DFT results

| Formula | Symmetry | Theory | Result |
|---|---|---|---|
| monoclinic C12H18N4O6 | P2_1/c | r2SCAN+rVV10 shifted to the HSE06 gap | direct-transition absorption onset at α = 1 × 10⁴ cm⁻¹ 3.38 eV; calculated energy difference ΔE (absorption onset minus band gap) 0.00 eV; direct-transition absorption onset at α = 10 × 10⁴ cm⁻¹ 3.48 eV; α_direct at λ = 589 nm 0.00 per μm; theoretical maximum power conversion efficiency of a 0.5 μm thick solar cell from direct absorption 1.8 % |
| tetragonal Cl4 Fe1 Rb2 | I4/mmm | r2SCAN+U+rVV10 shifted to the HSE06 gap | direct-transition absorption onset at α = 1 × 10⁴ cm⁻¹ 4.95 eV; calculated energy difference ΔE (absorption onset minus band gap) 0.98 eV; direct-transition absorption onset at α = 10 × 10⁴ cm⁻¹ 5.01 eV; α_direct at λ = 589 nm 0.00 per μm; theoretical maximum power conversion efficiency of a 0.5 μm thick solar cell from direct absorption 0.0 % |
| tetragonal Ba1 Ca1 F8 Hg2 | I-4m2 | r2SCAN shifted to the HSE06 gap | direct-transition absorption onset at α = 1 × 10⁴ cm⁻¹ 5.19 eV; calculated energy difference ΔE (absorption onset minus band gap) 0.84 eV; direct-transition absorption onset at α = 10 × 10⁴ cm⁻¹ 5.62 eV; α_direct at λ = 589 nm 0.00 per μm; theoretical maximum power conversion efficiency of a 0.5 μm thick solar cell from direct absorption 0.0 % |
| triclinic Cs3 H2 I3 | P-1 | r2SCAN+rVV10 shifted to the HSE06 gap | direct-transition absorption onset at α = 1 × 10⁴ cm⁻¹ 5.07 eV; calculated energy difference ΔE (absorption onset minus band gap) 0.18 eV; direct-transition absorption onset at α = 10 × 10⁴ cm⁻¹ 5.52 eV; α_direct at λ = 589 nm 0.00 per μm; theoretical maximum power conversion efficiency of a 0.5 μm thick solar cell from direct absorption 0.0 % |
| BaCuSi2O6 | I4/mmm | r2SCAN shifted to the HSE06 gap | direct-transition absorption onset at α = 1 × 10⁴ cm⁻¹ 4.34 eV; calculated energy difference ΔE (absorption onset minus band gap) 0.03 eV; direct-transition absorption onset at α = 10 × 10⁴ cm⁻¹ 4.34 eV; α_direct at λ = 589 nm 0.00 per μm; theoretical maximum power conversion efficiency of a 0.5 μm thick solar cell from direct absorption 0.0 % |
| orthorhombic B1 Ga1 Ni1 O4 | Cmcm | r2SCAN+U shifted to the HSE06 gap | direct-transition absorption onset at α = 1 × 10⁴ cm⁻¹ 5.31 eV; calculated energy difference ΔE (absorption onset minus band gap) 0.72 eV; direct-transition absorption onset at α = 10 × 10⁴ cm⁻¹ 5.62 eV; α_direct at λ = 589 nm 0.00 per μm; theoretical maximum power conversion efficiency of a 0.5 μm thick solar cell from direct absorption 0.0 % |
| triclinic As1 Li1 Np1 O6 | P-1 | r2SCAN shifted to the HSE06 gap | direct-transition absorption onset at α = 1 × 10⁴ cm⁻¹ 5.07 eV; calculated energy difference ΔE (absorption onset minus band gap) 1.27 eV; direct-transition absorption onset at α = 10 × 10⁴ cm⁻¹ 5.46 eV; α_direct at λ = 589 nm 0.00 per μm; theoretical maximum power conversion efficiency of a 0.5 μm thick solar cell from direct absorption 0.0 % |
| monoclinic C8H10O8P2U | P2_1/c | r2SCAN+rVV10 shifted to the HSE06 gap | direct-transition absorption onset at α = 1 × 10⁴ cm⁻¹ 3.50 eV; calculated energy difference ΔE (absorption onset minus band gap) 0.47 eV; direct-transition absorption onset at α = 10 × 10⁴ cm⁻¹ 5.02 eV; α_direct at λ = 589 nm 0.00 per μm; theoretical maximum power conversion efficiency of a 0.5 μm thick solar cell from direct absorption 1.3 % |
| tetragonal Al2 Bi1 S4 | P4/nnc | r2SCAN shifted to the HSE06 gap | direct-transition absorption onset at α = 1 × 10⁴ cm⁻¹ 3.50 eV; calculated energy difference ΔE (absorption onset minus band gap) 0.12 eV; direct-transition absorption onset at α = 10 × 10⁴ cm⁻¹ 3.60 eV; α_direct at λ = 589 nm 0.00 per μm; theoretical maximum power conversion efficiency of a 0.5 μm thick solar cell from direct absorption 1.2 % |
| monoclinic C14H8Cl2O2 | P2/c | r2SCAN+rVV10 shifted to the HSE06 gap | direct-transition absorption onset at α = 1 × 10⁴ cm⁻¹ 3.66 eV; calculated energy difference ΔE (absorption onset minus band gap) 0.13 eV; direct-transition absorption onset at α = 10 × 10⁴ cm⁻¹ 4.08 eV; α_direct at λ = 589 nm 0.00 per μm; theoretical maximum power conversion efficiency of a 0.5 μm thick solar cell from direct absorption 0.6 % |
| orthorhombic O7 P2 V1 | Fdd2 | r2SCAN+U shifted to the HSE06 gap | direct-transition absorption onset at α = 1 × 10⁴ cm⁻¹ 5.44 eV; calculated energy difference ΔE (absorption onset minus band gap) 1.19 eV; direct-transition absorption onset at α = 10 × 10⁴ cm⁻¹ 6.53 eV; α_direct at λ = 589 nm 0.00 per μm; theoretical maximum power conversion efficiency of a 0.5 μm thick solar cell from direct absorption 0.0 % |
| orthorhombic Ca4 F5 N1 | Immm | r2SCAN shifted to the HSE06 gap | direct-transition absorption onset at α = 1 × 10⁴ cm⁻¹ 3.65 eV; calculated energy difference ΔE (absorption onset minus band gap) 0.09 eV; direct-transition absorption onset at α = 10 × 10⁴ cm⁻¹ 4.83 eV; α_direct at λ = 589 nm 0.00 per μm; theoretical maximum power conversion efficiency of a 0.5 μm thick solar cell from direct absorption 0.7 % |
| Ba2GeBr6 | P21/c | r2SCAN+rVV10 shifted to the HSE06 gap | direct-transition absorption onset at α = 1 × 10⁴ cm⁻¹ 4.06 eV; calculated energy difference ΔE (absorption onset minus band gap) 0.24 eV; direct-transition absorption onset at α = 10 × 10⁴ cm⁻¹ 4.26 eV; α_direct at λ = 589 nm 0.00 per μm; theoretical maximum power conversion efficiency of a 0.5 μm thick solar cell from direct absorption 0.0 % |
| trigonal Br6 Cs1 Li1 Re1 | P-31c | r2SCAN+rVV10 shifted to the HSE06 gap | direct-transition absorption onset at α = 1 × 10⁴ cm⁻¹ 2.97 eV; calculated energy difference ΔE (absorption onset minus band gap) 0.10 eV; α_direct at λ = 589 nm 0.00 per μm; theoretical maximum power conversion efficiency of a 0.5 μm thick solar cell from direct absorption 3.9 % |
| CsAcSnS4 | P21/m | r2SCAN+rVV10 shifted to the HSE06 gap | direct-transition absorption onset at α = 1 × 10⁴ cm⁻¹ 3.46 eV; calculated energy difference ΔE (absorption onset minus band gap) 0.13 eV; direct-transition absorption onset at α = 10 × 10⁴ cm⁻¹ 4.04 eV; α_direct at λ = 589 nm 0.00 per μm; theoretical maximum power conversion efficiency of a 0.5 μm thick solar cell from direct absorption 1.3 % |
| orthorhombic H4 Na2 Zn1 | Pnma | r2SCAN shifted to the HSE06 gap | direct-transition absorption onset at α = 1 × 10⁴ cm⁻¹ 5.17 eV; calculated energy difference ΔE (absorption onset minus band gap) 0.52 eV; direct-transition absorption onset at α = 10 × 10⁴ cm⁻¹ 5.71 eV; α_direct at λ = 589 nm 0.00 per μm; theoretical maximum power conversion efficiency of a 0.5 μm thick solar cell from direct absorption 0.0 % |